{"formula": "monoclinic indium gallium aluminum nitride In2GaAlN4", "sg": "Cm, #8", "xc": "PBE", "unit cell volume (16 atoms) [Å³]": 217.0, "volume per atom [Å³]": 13.56}
{"formula": "tetragonal AlPO4", "sg": "P-4n2, #118", "xc": "r²SCAN+rVV10", "unit cell volume (24 atoms) [Å³]": 382.3}
{"formula": "LaBi2", "sg": "Pnma", "xc": "PBEsol", "unit-cell volume [Å³]": 370.0, "number of atoms in the cell": 12}
{"formula": "rhombohedral ruthenium platinum nickel silicide Ru2PtNi2Si10", "sg": "R3m, #160", "xc": "PBEsol", "unit cell volume (hexagonal axes, 45 atoms) [Å³]": 644.3}
{"formula": "hexagonal Pd4InBi intermetallic", "sg": "P-6m2, #187", "xc": "PET-OMat-S (machine-learned potential)", "unit-cell volume (6 atoms) [Å³]": 108.4}
{"formula": "hexagonal titanium niobium telluride TiNb4Te8", "sg": "P6_3/mmc, #194", "xc": "r²SCAN+rVV10", "unit cell volume (Z = 2) [Å³]": 665.9}
{"formula": "trigonal barium vanadium nitride BaV2N4", "sg": "P-31m, #162", "xc": "r2SCAN", "volume of the conventional unit cell [Å³]": 219.4, "number of formula units Z": 2, "volume per atom [Å³]": 15.67}
{"formula": "orthorhombic Ca2GaAl intermetallic", "sg": "Cmcm, #63", "xc": "HSE06", "conventional cell volume [Å³]": 401.5, "number of atoms in the cell": 16}
{"formula": "monoclinic Zn2Cd3Te4Se", "sg": "Cm, #8", "xc": "r2SCAN", "unit cell volume [Å³]": 621.2, "number of atoms in the cell": 20, "volume per atom [Å³]": 31.06}
{"formula": "LaPrHo2Sb2Se2", "sg": "I4/mmm", "xc": "r2SCAN", "unit cell volume (16 atoms) [Å³]": 461.3}
{"formula": "orthorhombic titanium vanadium boride TiVB2", "sg": "Amm2, #38", "xc": "r2SCAN", "volume of the unit cell (Z = 2) [Å³]": 78.07}
{"formula": "CdBe4S3Se2", "sg": "R3m", "xc": "r²SCAN+D4", "unit-cell volume (hexagonal axes) [Å³]": 520.9, "number of formula units Z": 3}
{"formula": "orthorhombic hafnium tantalum niobium carbide Hf2TaNbC4", "sg": "Cmmm, #65", "xc": "PET-OMat-S (machine-learned potential)", "unit-cell volume (16 atoms) [Å³]": 189.8}
{"formula": "hexagonal Sr2Au3Al6 intermetallic", "sg": "P-62m, #189", "xc": "PBEsol", "unit-cell volume [Å³]": 230.8, "number of formula units Z": 1}
{"formula": "monoclinic Cu2Ge4SbAs5", "sg": "Cm, #8", "xc": "HSE06", "cell volume V (24 atoms) [Å³]": 552.7}
{"formula": "Zr3O", "sg": "R-3c", "xc": "PBEsol", "unit cell volume (hexagonal axes) [Å³]": 418.4, "number of formula units Z": 6}
{"formula": "La2PdZn", "sg": "P21/m", "xc": "r2SCAN", "cell volume V [Å³]": 213.3, "number of atoms in the cell": 8}
{"formula": "orthorhombic zirconium molybdenum silicide Zr3MoSi2", "sg": "Fmm2, #42", "xc": "HSE06", "unit cell volume [Å³]": 424.2, "number of atoms in the cell": 24}
{"formula": "wurtzite CdS", "sg": "P63mc", "xc": "revPBE+D3", "cell volume V (Z = 2) [Å³]": 99.44, "volume per atom [Å³]": 24.86}
{"formula": "Mg4SSe3", "sg": "Pmn21", "xc": "PET-OMat-S (machine-learned potential)", "unit-cell volume (16 atoms) [Å³]": 414.6}
{"formula": "AuCu3-type ScIn3", "sg": "Pm-3m", "xc": "PBE", "unit cell volume (Z = 1) [Å³]": 93.40}
{"formula": "tetragonal BiSbNb2O8", "sg": "I-4, #82", "xc": "PBEsol", "cell volume V (24 atoms) [Å³]": 308.7}
{"formula": "triclinic terbium platinum bromide Tb6PtBr10", "sg": "P-1, #2", "xc": "r²SCAN+rVV10", "unit cell volume [Å³]": 529.7, "number of formula units Z": 1}
{"formula": "rhombohedral potassium rubidium copper phosphide KRb2Cu3P2", "sg": "R-3m, #166", "xc": "r2SCAN", "unit cell volume (hexagonal axes) [Å³]": 604.8, "number of atoms in the cell": 24}